We ran r²SCAN+rVV10 on Tl₂Sc₂UTe₆ (space group C2/m, no. 12) and found that its m_h* along b is 0.57 m_e, its m_h* along a is 0.72 m_e and its hole effective mass perpendicular to the ab plane is 15 m_e.

When AgScSnSe4 (space group Imma) (at 300 K) is calculated with r²SCAN+rVV10, the cutoff frequency for 50% of the phonon heat transport in 100 nm grains is 35 cm^-1 and the cutoff frequency for 90% of the phonon heat transport in 100 nm grains is 145 cm^-1.

We ran r²SCAN+rVV10 on Cs₂HgBr (space group Cmcm, no. 63) and found that its ΔE_f is -1.10 eV/atom.

We ran DFT (r2SCAN) on MgTiSiO5 (space group Cc) (at 600 K) and found that its cubic force at classical thermal amplitudes (% of harmonic) is 19, its percentage contribution of four-phonon processes to the scattering of heat-carrying phonons is 16 and its percentage contribution of tunneling to thermal conductivity is 47.

When Sr2V2O5 (space group Pmmm) is calculated with DFT (PBEsol), the ΔE_f is -2.69 eV/atom.

When the (101) surface plane of La₅AgTe₄ (space group C2/m, no. 12) is calculated with DFT (r2SCAN), the E_surf is 0.51 J/m².

We ran DFT (r2SCAN) on NiNbAl2 (space group P4/mmm) and found that its volume is 14.3 Å^3/atom.

When MgMnGa (space group P21/m) is calculated with DFT (r2SCAN), the shortest Mn–Ga bond length is 2.64 Å and the shortest Mg–Ga bond length is 2.82 Å.